{"formula": "BaSeSrTe (10-11) surface", "sg": "No. 160", "case": "terminated by half a plane of Te over Ba, from the bulk band edges", "xc": "r2SCAN+rVV10", "surface IP [eV]": 4.96}